TaW [Fd-3m], N interstitial (N_i) by BEEF-vdW -> volume that one added N atom takes up 7.7 Å³, change of the cell's net moment with one N atom added 0.00 μB
beta-Si3N4 [P63/m], C-H pair (C_N–H_i) by DFT-HSE06 -> binding energy (positive if they attract) (C_N(+1) + H_i(+1) → C_N–H_i(+2)) -0.85 eV, binding energy (positive if they attract) (C_N(-1) + H_i(+1) → C_N–H_i(0)) 2.19 eV, binding energy (positive if they attract) (C_N(-1) + H_i(-1) → C_N–H_i(-2)) -0.34 eV